Simulation summary

crystal; space group; method; remark; result
B₂CoO₆Sn; R-3; PBEsol; -; "unit-cell volume (hexagonal axes, Z = 3) 286.1 Å³; volume per atom 9.537 Å³"
ordered In₀.₂₅Al₀.₇₅As₀.₂₅Sb₀.₇₅; R3m; mBEEF; -; unit-cell volume (hexagonal axes, 24 atoms) 694.2 Å³
CsCuMoS₄; F-43m; PBEsol; -; unit cell volume (28 atoms) 1034 Å³
cubic caesium silver bismuth iodide; -; PET-OMAD-S (machine-learned potential); -; unit-cell volume (40 atoms) 1698 Å³
NbS₄W; Cm; PBE+D3(BJ); -; "unit cell volume 213.2 Å³; number of atoms in the cell 12"
As₂O₂Se; I4/mmm; HSE06; -; "unit-cell volume 139.5 Å³; number of formula units Z 2"
TlSn2I5; I4/mcm; r2SCAN+rVV10; -; "unit-cell volume 1179 Å³; number of formula units Z 4"
MnTiSe2Br2; Pmm2; rev-vdW-DF2; -; cell volume (Z = 1) 142.3 Å³
La4Ag2As4SO; Cm; SevenNet-0 (machine-learned potential); -; "unit-cell volume 596.2 Å³; number of formula units Z 2"
Mg₄PdSn₂; Cmmm; r²SCAN; -; cell volume (14 atoms) 303.2 Å³
AsCa₂H; P4/nmm; PBEsol+D4+SOC; -; unit cell volume (8 atoms) 152.0 Å³
skutterudite cobalt triarsenide; -; PBE; -; "unit cell volume 565.0 Å³; number of formula units Z 8"
Al₂BN₃; Cc; r²SCAN; -; "unit cell volume (Z = 4) 210.7 Å³; volume per atom 8.781 Å³"
Fe₃MnNi₂Pt₆; C2/m; PBEsol; not the ground state; "unit-cell volume (24 atoms) 320.7 Å³; volume per atom 13.36 Å³"
H₅InNa₂; P4/mmm; HSE06; -; "cell volume V (Z = 1) 119.4 Å³; volume per atom 14.92 Å³"
IrPdV₁₄; Pm-3m; HISS; -; "unit cell volume (16 atoms) 207.2 Å³; volume per atom 12.95 Å³"
Ga₂Nb₅O₁₀; Amm2; r²SCAN; -; "conventional cell volume 543.7 Å³; number of atoms in the cell 34; volume per atom 15.99 Å³"
CoMoNbRu; F-43m; LDA; -; "unit cell volume 219.0 Å³; number of atoms in the cell 16"
SiSn; F-43m; r²SCAN; -; "cell volume 219.0 Å³; number of formula units Z 4"
AgTaS3; Cmcm; vdW-DF3-opt2; -; conventional cell volume (20 atoms) 367.6 Å³
Hf3Ti2Ga3; P63/mcm; r²SCAN; -; volume of the conventional unit cell (Z = 2) 289.1 Å³
AgCu; P-6m2; SevenNet-0 (machine-learned potential); -; "unit-cell volume 30.47 Å³; number of formula units Z 1"
CdGeP2; Cm; PET-OMAD-S (machine-learned potential); -; "unit cell volume (Z = 2) 181.9 Å³; volume per atom 22.73 Å³"
Cr₃Pd; Pm-3n; MS-PBEl; -; cell volume V (Z = 2) 97.40 Å³
GaIn₂Se₃; C2/m; LDA; -; "unit cell volume 623.7 Å³; number of atoms in the cell 24; volume per atom 25.99 Å³"
ordered Mg₀.₅Cd₀.₅Ni₂Ga; Cmmm; vdW-DF2; -; "volume of the conventional unit cell (16 atoms) 232.9 Å³; volume per atom 14.56 Å³"
In₂Pt₂Sc; Pmmn; r²SCAN; -; conventional cell volume (10 atoms) 201.6 Å³
Mg₂Te₄Zr; Cmmm; r2SCAN+rVV10; -; "volume of the conventional unit cell 408.0 Å³; number of atoms in the cell 14"
Ge₃La₂Si; Pmm2; r²SCAN; -; "volume of the conventional unit cell 141.7 Å³; number of formula units Z 1"
Zr2Fe; I4/mcm; PET-OMat-S (machine-learned potential); -; "cell volume 224.8 Å³; number of formula units Z 4"
ordered Ta₀.₅Nb₁.₅NiSi₂; Cm; PBEsol; -; "unit cell volume 278.7 Å³; number of atoms in the cell 20"
BaGa₂O₆Ti; C2/c; r²SCAN; -; "unit cell volume 624.4 Å³; number of atoms in the cell 40"